First-principles data

Crystal & Symmetry & Method & Intrinsic coercive electric field E$_{c}$ [MV/cm] \\
\hline
β-CrHO$_{2}$ & Pmn2$_{1}$ & a switching path (energies and Berry phases in r2SCAN+rVV10) & 18.1 \\
α-OPb & P4/nmm & a symmetry test for polarity (on r2SCAN+rVV10's structure) & 0.0 \\
F$_{4}$K$_{2}$OTi & P4mm & a switching path (energies and Berry phases in r2SCAN+rVV10) & 1.7 \\
F$_{3}$MoNa$_{3}$O$_{3}$ & R3 & a switching path (energies and Berry phases in r2SCAN) & 114.0 \\
Br$_{2}$ClCuLi$_{2}$ & Cmc2$_{1}$ & a switching path (energies and Berry phases in r2SCAN+rVV10) & 19.3 \\
AcCsGeSe$_{4}$ & P2$_{1}$ & a switching path (energies and Berry phases in r2SCAN) & 3.2 \\